Computed values

Ag<sub>4</sub>TiTe<sub>4</sub> in I-42m, no. 121, under biaxial strain of -3% in the (110) plane / HSE06 / calculated VBM–CBM gap 1.53 eV
NaZnP in P4/nmm, holes / HSE06 with spin–orbit coupling / Seebeck coefficient S at T = 600 K and doping concentration 1e+18 cm⁻³ 673 uV/K / Seebeck coefficient S at T = 600 K and doping concentration 1e+19 cm⁻³ 475 uV/K / Seebeck coefficient S at T = 600 K and doping concentration 1e+20 cm⁻³ 281 uV/K / Seebeck coefficient S at T = 600 K and doping concentration 1e+21 cm⁻³ 109 uV/K
Y<sub>3</sub>BiO<sub>7</sub> in Cmcm, no. 63, evaluated at temperature T = 300 K / r²SCAN / upper cut-off frequency enclosing 50% of the integrated spectral thermal conductivity κ(ω) for 100 nm grains 66 1/cm / upper cut-off frequency enclosing 90% of the integrated spectral thermal conductivity κ(ω) for 100 nm grains 336 1/cm
AcMgPbI in R-3m, no. 166 / r²SCAN+rVV10 / splitting of the top two valence bands 0.00 eV
Fm-3m Pt(110) on P-4m2 Ga2AsP(100) [zincblende (110)] / r²SCAN+rVV10 with HSE06 band edges (remark: this method failed a lab check: a barrier's change between two metals on one substrate) / E<sub>c</sub> − E<sub>F</sub> at the interface 0.924 eV / E<sub>F</sub> − E<sub>v</sub> at the interface 0.836 eV
SrLaAgSe<sub>2</sub>S in Cmcm, no. 63, fluorine-for-sulfur substitution (FS), Δμ at the growth limit of lowest defect ΔH<sub>f</sub> / r²SCAN+rVV10 with HSE06 band edges (remark: further charges may be stable) / defect formation energy at the valence band maximum (q = +1) 1.10 eV / defect formation energy at the valence band maximum (q = -1) 4.57 eV
KMgCl3·6H2O in C2/c / HSE06 / calculated minimum direct band gap 6.76 eV / calculated SOC-corrected band gap 6.75 eV
IrS<sub>2</sub> in Pnma, no. 62 / PBE+D3 / ΔH<sub>f</sub> -0.48 eV/atom [lab value: formation enthalpy -138 kJ/mol]
orthorhombic LaScO<sub>3</sub>, interstitial scandium (Sc<sub>i</sub>) / r²SCAN with HSE06 band edges / E<sub>ZPL</sub> (hole capture, initial charge +2) 4.27 eV
CsSi(P<sub>2</sub>O<sub>7</sub>)F (100) surface in P2<sub>1</sub>, no. 4, terminated by O over F, O and Si, from the bulk band edges / r²SCAN / surface ionisation energy 8.39 eV
CaMg<sub>3</sub>Pd<sub>4</sub> in P4/mmm, no. 123 / r²SCAN / average net Bader charge per Ca atom 1.30 e / average net Bader charge per Mg atom 1.56 e / average net Bader charge per Pd atom -1.50 e
CsNaV<sub>2</sub>Si<sub>4</sub>O<sub>12</sub> in C2/m, no. 12 / r²SCAN+U / bulk modulus B<sub>0</sub> 71 GPa